First-principles data

Compound	Space group	Functional	Result
sodium calcium aluminum fluoride NaCaAlF6	P321	r2SCAN shifted to the HSE06 gap	RI (long-wavelength limit) 1.37; ε_∞ 1.88; n(589 nm) 1.37; zero-frequency electronic birefringence Δn(0) 0.000; birefringence Δn at 589 nm 0.000; reciprocal dispersive power 120
lanthanum magnesium hydride La2MgH8	Immm	r2SCAN shifted to the HSE06 gap	RI (long-wavelength limit) 2.40; ε_∞ 5.76; n(589 nm) 2.57; zero-frequency electronic birefringence Δn(0) 0.145; birefringence Δn at 589 nm 0.226; direct absorption edge (α = 1 μm⁻¹) 3.21 eV